First-principles data

r2SCAN+rVV10 predicts that rhombohedral TbNdCa3Te2Se3 (space group R3m) has a reflectivity difference ΔR between polarisations at λ = 633 nm of 24 points.